First-principles data

With r2SCAN meta-GGA, we obtain for α-Si₃N₄ (space group #159) a temperature coefficient of the band gap at 300 K of -0.40 meV/K, a zero-point renormalization of the band gap of -533 meV, a band gap renormalization at 300 K of -587 meV, a thermal shift of the energy gap on going from 0 to 300 K of -54 meV and an average high-frequency dielectric constant ε_∞ of 4.00. As measured, Si3N4 (amorphous) has an electronic permittivity of 4.2.

With r2SCAN meta-GGA, we obtain for monoclinic Sr₃Al₂As₄ (space group #15) an explicit (electron-phonon) part of the temperature derivative of the energy gap at 300 K of -0.31 meV/K, an explicit (electron-phonon) part of the zero-point shift of E_g of -76 meV and a phonon-induced band gap shift at 300 K (fixed lattice, including zero-point motion) of -138 meV.

Calculations on monoclinic RuSbS (space group #14) with r2SCAN meta-GGA yield a temperature coefficient of the band gap at 300 K of -0.43 meV/K, a zero-point renormalization of the band gap of -92 meV, a band gap renormalization at 300 K of -170 meV, a thermal shift of the energy gap on going from 0 to 300 K of -78 meV and an average high-frequency dielectric constant ε_∞ of 18.30.

Calculations on Ba2ZnTeO6 (space group Fm-3m) with r2SCAN meta-GGA yield a slope of E_g(T) at 300 K from lattice expansion alone of -0.35 meV/K, a lattice expansion contribution to the zero-point renormalization of the band gap of -67 meV and an implicit (lattice dilation) shift of E_g at 300 K from its static-lattice value of -139 meV.